First-principles data

Within r2SCAN+rVV10 and r2SCAN, Cd(H2PO2)2 [C2/c] is found to have a strongest infrared line of 1172 cm-1, a strongest infrared line's intensity of 1314 km/mol, a total infrared intensity of 4156 km/mol and a highest polar longitudinal frequency of 2432 cm-1.
Al vacancy in wurtzite AlN [P63mc] (in the growth that favours it most) was studied in r2SCAN with HSE06 band edges, where its formation energy with Fermi level at valence band top (charge +3) equals 4.70 eV, its formation energy with Fermi level at valence band top (charge -2) equals 12.01 eV and its formation energy with Fermi level at valence band top (charge -3) equals 15.19 eV.
Within optB88-vdW, ordered MgS0.8Se0.2 [R3m] (remark: doubtful: it includes the strain energy of another functional's geometry) is found to have an energy of formation of -1.60 eV/atom.
InGa3S2Se4 [Cm] was studied in HSE06 hybrid DFT, where its theoretical band gap equals 2.45 eV.